{"compound": "monoclinic sodium disulphide (Na2S2)", "space_group": "P2_1/c, No. 14", "system": "temperature: 300", "method": "Boltzmann equation in r²SCAN", "avg. lattice thermal conductivity (LTC) at 300 K with the r2SCAN meta-GGA [W m-1 K-1]": 1.59}
{"compound": "monoclinic Li6O2(O2)", "space_group": "C2/m, No. 12", "system": "temperature: 300", "method": "Boltzmann equation in r²SCAN", "avg. lattice thermal conductivity (LTC) at 300 K with the r2SCAN meta-GGA [W m-1 K-1]": 6.78, "minimum principal component of κ_ph(300 K) from the BTE at the r²SCAN level [W m-1 K-1]": 5.53, "highest-to-lowest directional ratio of lattice thermal conductivity κ_l at 300 K obtained by solving the BTE with r2SCAN force constants": 1.46, "mean fractional phonon linewidth ⟨Γ/ω⟩ at T = 300 K from r²SCAN [%]": 3.2, "proportion of κ_L due to wave-like phonon tunnelling at 300 K (Boltzmann equation, r2SCAN) [%]": 19}
{"compound": "spinel Y2CdS4", "system": "temperature: 300", "method": "Boltzmann equation in r²SCAN", "avg. lattice thermal conductivity (LTC) at 300 K with the r2SCAN meta-GGA [W m-1 K-1]": 6, "minimum principal component of κ_ph(300 K) from the BTE at the r²SCAN level [W m-1 K-1]": 6.03, "highest-to-lowest directional ratio of lattice thermal conductivity κ_l at 300 K obtained by solving the BTE with r2SCAN force constants": 1.00, "average phonon broadening relative to mode frequency at 300 K from the BTE with the r2SCAN functional [%]": 1.6, "proportion of κ_L due to wave-like phonon tunnelling at 300 K (Boltzmann equation, r2SCAN) [%]": 4}
{"compound": "monoclinic YbTh(PO4)2", "space_group": "Pc, No. 7", "system": "temperature: 300", "method": "Boltzmann equation in r²SCAN", "avg. lattice thermal conductivity (LTC) at 300 K with the r2SCAN meta-GGA [W m-1 K-1]": 2.27, "minimum principal component of κ_ph(300 K) from the BTE at the r²SCAN level [W m-1 K-1]": 1.87, "highest-to-lowest directional ratio of lattice thermal conductivity κ_l at 300 K obtained by solving the BTE with r2SCAN force constants": 1.44, "mean fractional phonon linewidth ⟨Γ/ω⟩ at T = 300 K from r²SCAN [%]": 2.2, "proportion of κ_L due to wave-like phonon tunnelling at 300 K (Boltzmann equation, r2SCAN) [%]": 13}